Calculations on tetragonal Ca2Pt4Ga3Sb (space group P-4m2, no. 115) with r2SCAN yield a hyperbolic bandwidth of 0.00 eV and a mean ε2 over 800–2500 nm (interband only, no Drude term) of 40.

Calculations on tetragonal IrPtZn5 (space group P4/mmm, no. 123) with r2SCAN yield a hyperbolic bandwidth of 0.00 eV and a mean ε2 over 800–2500 nm (interband only, no Drude term) of 31.

Calculations on tetragonal La2Pd3CuGa4 (space group P-4m2, no. 115) with r2SCAN yield a hyperbolic bandwidth of 0.00 eV and a mean ε2 over 800–2500 nm (interband only, no Drude term) of 39.

With r2SCAN, we obtain for V2RuN (space group R3m) a hyperbolic bandwidth of 0.00 eV and a mean ε2 over 800–2500 nm (interband only, no Drude term) of 57.